First-principles data

monoclinic Fe5O7 (No. 8) | r²SCAN+U | total magnetic moment per formula unit: 4.00 μB
monoclinic Mg4ScPS4 (No. 8) | r²SCAN | total magnetic moment: 0.00 μB per formula unit
orthorhombic TiVO4 (No. 65) | PBEsol | net magnetic moment: 1.00 μB/formula unit
Ta2WC3 (P-3m1) | r²SCAN | total spin moment: 0.00 μB per formula unit
triclinic GaTa3N6 (No. 2) | r²SCAN | total spin moment: 0.00 μB/formula unit
tetragonal Ba2NiScPO3 (No. 129) | PBEsol | magnetic moment: 0.00 μB per formula unit
rhombohedral CaCu3GeTc3O12 (No. 148) | r²SCAN+U | total spin moment: 0.00 μB per formula unit
MnAl2O4 spinel | r²SCAN (remark: not the ground state) | net moment per formula unit: 5.00 μB
orthorhombic TiV3Co2AlB12 (No. 44) | r²SCAN | magnetic moment: 0.00 μB/formula unit
Zr2Sn2FeCo (P4212) | MS1 (remark: another spin order may be lower) | total magnetic moment: 2.20 μB per formula unit
cubic VNiSb (No. 216) | PBE | magnetic moment per formula unit: 1.99 μB
monoclinic BaSr2Br5Cl (No. 6) | r²SCAN | magnetic moment: 0.00 μB/formula unit
orthorhombic BiCdO2I (No. 63) | r²SCAN+D4 | total spin moment per formula unit: 0.00 μB
monoclinic Ag2MnV2F14 (No. 12) | PBE+U (remark: another spin order may be lower) | total magnetic moment: 6.99 μB/formula unit
Fe2Pt2PdNi (Cm) | HSE12 (remark: another spin order may be lower) | magnetic moment per formula unit: 9.15 μB
monoclinic Ba6Si (No. 14) | r²SCAN | net magnetic moment: 0.55 μB per formula unit
trigonal Cu2MgO2 (No. 164) | PBE | net magnetic moment: 0.1 μB per formula unit
tetragonal InGaN2 (No. 122) | r²SCANh | total spin moment: 0.00 μB/formula unit
RbKPbSnBr2Cl4 (P-1) | r²SCAN+rVV10 | net magnetisation: 0.00 μB per formula unit
trigonal ThMnAs2 (No. 164) | r²SCAN | net moment: 0.00 μB/formula unit
monoclinic HfTiCr2N4 (No. 10) | WC (remark: another spin order may be lower) | magnetic moment: 4.10 μB per formula unit
orthorhombic KCoO2 (No. 67) | LDA | net moment: 0.00 μB/formula unit
triclinic Sr12Ta7ReO32 (No. 1) | HSE06 (remark: the magnetic order is undecided) | magnetic moment per formula unit: 2.00 μB
rhombohedral Ni3TeO6 (No. 146) | HSEsol (remark: other calculations of this phase find no net moment) | total spin moment: 2.0 μB/formula unit
Na4SiS4 (P42/nmc) | PBE | magnetic moment: 0.00 μB/formula unit
tetragonal Sc3CoIn2 (No. 123) | PBEsol | total magnetic moment: 0.34 μB/formula unit
triclinic SrLaGd2Cu2TaO10 (No. 2) | r²SCAN+U | total spin moment: 0.00 μB per formula unit
rhombohedral NiMnO2 (No. 166) | r²SCAN | magnetic moment: 0.00 μB per formula unit
fergusonite YNbO4 (C2/c) | r²SCAN | net magnetisation: 0.00 μB per formula unit
monoclinic Hg2TeCl3 (No. 14) | r²SCAN+D4 | net magnetic moment: 0.00 μB per formula unit
CuHgMnF6 (P-31c) | PBE+U (remark: another spin order may be lower) | net magnetic moment: 4.00 μB per formula unit
tetragonal RbCrSe2 (No. 119) | r²SCAN (remark: another spin order may be lower) | magnetic moment per formula unit: 3.0 μB